Calculated properties

1. La2Pt4B (space group P2_1/m, No. 11), temperature: 1600: PET-MAD, by classical dynamics average coefficient of linear thermal expansion between 300 K and 1600 K from MD simulations using a universal machine-learning potential 10.7 ×10⁻⁶ K⁻¹